r2SCAN+rVV10 with HSE06 band edges gives a Ho atom occupying a Pr lattice site in cesium praseodymium sulfide (CsPrS<sub>2</sub>) (space group R-3m, rhombohedral) (remark: 4f levels left out) an E(2+/+) - E<sub>VBM</sub> of 0.05 eV, an E<sub>CBM</sub> - E(2+/+) of 2.96 eV, an E(+/0) - E<sub>VBM</sub> of 0.23 eV and an E<sub>CBM</sub> - E(+/0) of 2.78 eV.
r2SCAN+rVV10 predicts that Ba<sub>2</sub>S<sub>2</sub>Se<sub>2</sub>U (space group I4/mmm, tetragonal) has a current spin polarization of 100 %.
r2SCAN+rVV10 predicts that rubidium rhodium sulfide (Rb<sub>2</sub>RhS<sub>2</sub>) (space group Immm, orthorhombic) has a hole effective mass along the a axis of 0.83 m0, a m<sub>h</sub>* (∥ c) of 24 m0 and a hole effective mass along the b axis of 27 m0.
r2SCAN+rVV10 gives Si substituting for Ga (site 2 of 3) in Ga3AlBAs5 (space group Cm) (1 in 15) a theoretical maximum bandgap in the neighbourhood of the Fermi energy of 0.923 eV and a theoretical HOMO-LUMO gap of 0.000 eV.
r2SCAN with HSE06 band edges gives an O interstitial in tetragonal MoO<sub>4</sub>Sr (remark: further charges may be stable) an E(+/0) - E<sub>VBM</sub> of 1.16 eV, an E<sub>CBM</sub> - E(+/0) of 4.09 eV, an E(0/−) - E<sub>VBM</sub> of 3.22 eV, an E<sub>CBM</sub> - E(0/−) of 2.03 eV, an E(−/2−) - E<sub>VBM</sub> of 3.45 eV and an E<sub>CBM</sub> - E(−/2−) of 1.79 eV.
r²SCAN predicts that BSc<sub>5</sub>Se<sub>4</sub> (space group I4/m, tetragonal) has a reflectivity (450 nm) of 29 %, a reflectivity (550 nm) of 30 %, a reflectivity (633 nm) of 31 % and a reflectivity (650 nm) of 32 %.
r2SCAN+rVV10 gives La2Si5 (space group Cmmm) a modulus of rigidity (G) of 27 GPa and a Young's modulus of 71 GPa.
r²SCAN predicts that the Gd-Ni-In compound GdNiIn<sub>2</sub> (space group Cmcm, orthorhombic) has a stiffness coefficient c<sub>11</sub> of 136 GPa, a stiffness coefficient c<sub>12</sub> of 58.4 GPa, a stiffness coefficient c<sub>13</sub> of 83.6 GPa, a stiffness coefficient c<sub>22</sub> of 119 GPa, a stiffness coefficient c<sub>23</sub> of 57.3 GPa and a stiffness coefficient c<sub>33</sub> of 125 GPa.
HSE06 gives LiCdPSe4 (space group I-4) a V/N of 27.4 Å³ per atom.
r²SCAN gives Na3ScF6 (space group P21/c) a heat of formation of -3.54 eV/atom.
r2SCAN+rVV10, without spin-orbit coupling, over all directions gives silver magnesium indium sulfide (AgMg<sub>2</sub>InS<sub>4</sub>) (space group Pmn2<sub>1</sub>, orthorhombic) a m<sub>e</sub>* of 0.25 m0.
r2SCAN+SOC gives conduction-band electrons in As<sub>2</sub>H<sub>3</sub>LiO<sub>7</sub> (space group C2/m, monoclinic) a 900 K Seebeck coefficient when doped to 1e+18 carriers per cubic centimeter of -561 uV/K, a 900 K Seebeck coefficient when doped to 1e+19 carriers per cubic centimeter of -364 uV/K and a 900 K Seebeck coefficient when doped to 1e+20 carriers per cubic centimeter of -179 uV/K.
PBEsol predicts that Ga<sub>2</sub>S<sub>2</sub>Te (space group I4<sub>1</sub>md, tetragonal) (+1.5% uniaxial strain along [100]) has a wavenumber of the lowest-lying optical phonon at the Brillouin zone centre (negative if imaginary) of 45.29 cm^-1, a mean electronic dielectric constant ε<sub>∞</sub> of 6.769 and a zero-frequency electronic refractive index (directional average) of 2.602.
r²SCAN gives Pd5Pt2Au5 (space group C2/m) a DOS at E<sub>F</sub> with SOC of 0.71 per eV per atom.
optPBE-vdW gives Zn6S5Te (space group Cm) (remark: doubtful: it includes the strain energy of another functional's geometry) a heat of formation of -0.81 eV/atom.
evGW@r2SCAN gives BrCl<sub>2</sub>Rb (space group R-3m, rhombohedral) (-1% biaxial strain in the (0001) plane) a theoretical band gap of 6.10 eV.
HSE06 predicts that scandium ruthenium cobalt carbide (ScRuCo<sub>2</sub>C) (space group P4/mmm, tetragonal) (+2% biaxial strain in the (001) plane) has a density of states N(E) averaged over approximately E<sub>F</sub> ± 0.2 eV of 0.287 states/eV per atom, a spin polarization around the Fermi energy of 34.54 % and a maximum spin magnetic moment on a single atom of 1.802 μ_B.
HSE06 gives the Ni-Pd compound Ni<sub>7</sub>Pd (space group P-6m2, hexagonal) a theoretical band gap of 0.00 eV.
r2SCAN+rVV10 predicts that AgAs<sub>2</sub>CuSe<sub>4</sub> (space group Fmm2, orthorhombic) has a V/N of 20.6 Å³ per atom.
r2SCAN+rVV10 gives barium hafnium sulfide (Ba<sub>6</sub>Hf<sub>5</sub>S<sub>16</sub>) (space group I4/mmm, tetragonal) an electron occupation of the 5p subshell per barium atom of 6.0, a barium 5p band centre (filled states only, valence band top at zero) of -12.70 eV, an electron occupation of the 5d subshell per hafnium atom of 2.8, an electron occupation of the 3p subshell per sulfur atom of 5.0 and a sulfur 3p band centre (filled states only, valence band top at zero) of -2.36 eV.
r2SCAN+rVV10 with HSE06 band edges predicts that a Nb atom occupying a W lattice site in tungsten molybdenum selenide (W<sub>7</sub>MoSe<sub>16</sub>) (space group P-6m2, hexagonal) (site 3k at 0.83 0.17 0.5, in the growth that favours it most) has a defect formation energy at the valence band maximum (q = 0) of 0.32 eV and a defect formation energy at the valence band maximum (q = -1) of 0.41 eV.
HSE06 predicts that a neutral Nb vacancy in Nb-Mo compound Nb<sub>2</sub>Mo<sub>3</sub> (space group R-3m, rhombohedral) (35-atom cell) has a density of states N(E) averaged over approximately E<sub>F</sub> ± 0.4 eV of 0.559 states/eV per atom.
a dielectric-dependent hybrid+SOC predicts that the β-Al<sub>0.5</sub>Ga<sub>1.5</sub>O<sub>3</sub>/β-AlGaO<sub>3</sub> heterojunction, coherently strained to (010)-oriented β-Ga<sub>2</sub>O<sub>3</sub> (remark: this method failed a lab check: barrier for holes) has a valence band lineup (β-Al<sub>0.5</sub>Ga<sub>1.5</sub>O<sub>3</sub> measured from β-AlGaO<sub>3</sub>) of 0.078 eV.
r²SCAN predicts that GaTcTi<sub>2</sub> (space group P4/mmm) has a first-neighbor distance r(Ti–Tc) of 2.67 Å and a first-neighbor distance r(Ti–Ga) of 2.74 Å.
r²SCAN predicts that DyGa (space group Cmcm) has an electric field gradient V<sub>zz</sub> at Ga of 3.38 ×10²¹ V/m², an asymmetry parameter η of the Ga EFG tensor of 0.94, a magnitude of the Ga quadrupole coupling constant of 14.0 MHz and a highest nuclear quadrupole resonance frequency of gallium of 7.95 MHz.
r2SCAN+rVV10 predicts that P<sub>2</sub>S<sub>6</sub>Sn (space group R3, rhombohedral) has an electron DOS effective mass of 0.52 m0, a N<sub>C</sub> (300 K) of 9.4e+18 cm^-3, an E<sub>CB2</sub> − E<sub>CB1</sub> of 2.20 eV, a hole effective mass m<sub>h</sub>* of 1.2 m0, a hole density-of-states effective mass of 4.6 m0 and a VB effective density of states at 300 K of 2.5e+20 cm^-3.
MACE-MPA-0 (machine-learned potential) gives the Sr-Mg-In-Zn compound SrMgInZn (space group R3m, rhombohedral) a wavenumber of the lowest-lying optical phonon at the Brillouin zone centre (negative if imaginary) of 81.38 cm^-1.
r²SCAN gives a (001)-oriented GeO<sub>6</sub>Te<sub>2</sub> surface (space group P2<sub>1</sub>/c, monoclinic) (top layer O, then Te, from the bulk band edges) a conduction band minimum below the vacuum level of 3.06 eV.
r2SCANh predicts that alpha-GeTe has a theoretical minimum vertical gap between the valence and conduction bands of 1.21 eV.
r²SCAN gives radium lead oxide (Ra<sub>3</sub>PbO) (space group R-3, rhombohedral) a mass density of 7.29 g/cm3, an energy above the lowest-energy combination of other phases of 269 meV per atom, a cohesive energy per atom of 3.14 eV/atom and a DOS at E<sub>F</sub> of 0.51 per eV per atom.
r²SCAN predicts that BaHgO<sub>6</sub>Se<sub>2</sub> (space group R-3, rhombohedral) has an average Bader volume of Ba of 26.4 Å^3, an average Bader volume of Hg of 18.2 Å^3, an average Bader volume of Se of 14.1 Å^3 and an average Bader volume of O of 16.1 Å^3.
linear response in r2SCAN gives CSZr<sub>2</sub> (space group R-3m, rhombohedral) (spin-orbit: if heavy) an electron-phonon coupling constant λ of 0.37.